Simulation summary

| formula | space group | case | theory | remark | result |
|---|---|---|---|---|---|
| HfSiO₄(101) (I4₁/amd)/Ga₂AsP(112) (P4̄m2) [zincblende (110)] heterojunction | - | - | r2SCAN+rVV10 with HSE06 band edges | - | valence offset (film less substrate) -2.42 eV; conduction offset (film less substrate) 3.11 eV |
| BaAgAuGeS4 | C2 | - | r2SCAN and r2SCAN+rVV10 | - | static permittivity 11.5 |
| La₂MgNi | P4/mmm, no. 123 | - | r2SCAN meta-GGA | - | width of hyperbolic range 0.00 eV; mean interband ε2 from 800 to 2500 nm 33 |
| monoclinic hafnium oxide | P2₁/c, no. 14 | Mg substituting for Hf next to Ti substituting for Hf | PBE0 | - | binding energy (positive if they attract) (Mg_Hf(0) + Ti_Hf(0) → Mg_Hf–Ti_Hf(0)) 0.38 eV; binding energy (positive if they attract) (Mg_Hf(-2) + Ti_Hf(0) → Mg_Hf–Ti_Hf(-2)) 0.26 eV; binding energy (positive if they attract) (Mg_Hf(-2) + Ti_Hf(-1) → Mg_Hf–Ti_Hf(-3)) -0.36 eV |
| Mg₂ZnTe₃ | Cc, no. 9 | Li substituting for Zn | r2SCAN+rVV10 with HSE06 band edges | further charges may be stable | unpaired electrons (charge 0) 1; unpaired electrons (charge -1) 0.00 |
| ScTa₂Os₄IrB₂ | P4/mbm, no. 127 | - | r2SCAN meta-GGA | - | bulk modulus 291 GPa |
| MnFe₃Te₄ | Cm, no. 8 | - | r2SCAN meta-GGA | - | largest spin moment within a sphere 3.88 μB |
| Ni3AgAl4 | P4/mmm | (110) surface, 4.1 Å film | HSE06 hybrid DFT | - | work function 4.67 eV |
| V₆ZnAl₅ | Immm, no. 71 | - | r2SCAN meta-GGA | - | plasma frequency 2.57 eV; rms Fermi velocity 3.71 ×10⁵ m/s; resistivity times mean free path 31.5 ×10⁻¹⁶ Ω m²; lowest plasma frequency 2.17 eV; highest plasma frequency 3.21 eV; resistivity times mean free path along best axis 22.0 ×10⁻¹⁶ Ω m² |
| Cs7(CN)Cl6 | P1 | - | HSE06 hybrid DFT | - | theoretical band gap 6.51 eV |
| Pd3Au2In4 | C2/m | - | r2SCAN meta-GGA | - | reflectance (450 nm) 56 %; reflectance (550 nm) 63 %; reflectance (633 nm) 68 %; reflectance (650 nm) 69 % |
| Cs₂Ca₂H₂Cl₃F | Cmcm, no. 63 | - | TM | doubtful | hole mass (harmonic mean over directions) 1.763 m_e |